First-principles data

* F₈Pb₂W (P-1): r2SCAN+U+rVV10 E_above_hull 0.0 meV/atom, density ρ 7.94 g cm⁻³